Calculated properties

Calculations on Br2Cu2O6PbSe2 [Cmcm] with r²SCAN yield a formation enthalpy of -0.85 eV/atom.

With r²SCAN, we obtain for MnPt2Se6 [C2/m] a formation enthalpy of -0.52 eV/atom.

With r²SCAN+U, we obtain for CoF2 [P42/mnm] a formation enthalpy of -2.36 eV/atom. In the lab, CoF2 (P42/mnm) shows a formation enthalpy of -157 kcal/mol (298 K).

Calculations on Rh2Ti3 [I4/mmm] with r²SCAN yield a formation enthalpy of -0.71 eV/atom.